First-principles data

niobium nitride (Nb13N16) (Pm-3n) was studied in a learned potential, on slabs that it relaxed and DFT didn't, where its area-weighted surface energy of the Wulff shape (MLIP-relaxed slabs, no DFT relaxation) equals 1.88 J m⁻², its surface area share of the dominant form in the equilibrium morphology (slabs relaxed by ML potential, not DFT) equals 81 %, its Wulff shape flatness (MLIP-relaxed slabs, no DFT relaxation) equals 1, its elongation of the Wulff polyhedron based on surface slabs relaxed by a machine-learned force field instead of DFT equals 1 and its sphericity of the equilibrium crystal shape from slabs relaxed with a machine-learning potential rather than DFT equals 0.85.
sodium copper fluoride (Na3CuF6) (Ia-3) was studied in a learned potential, on slabs that it relaxed and DFT didn't, where its area-weighted surface energy of the Wulff shape (MLIP-relaxed slabs, no DFT relaxation) equals 0.53 J m⁻², its surface area share of the dominant form in the equilibrium morphology (slabs relaxed by ML potential, not DFT) equals 61 %, its Wulff shape flatness (MLIP-relaxed slabs, no DFT relaxation) equals 1, its elongation of the Wulff polyhedron based on surface slabs relaxed by a machine-learned force field instead of DFT equals 1 and its sphericity of the equilibrium crystal shape from slabs relaxed with a machine-learning potential rather than DFT equals 0.95.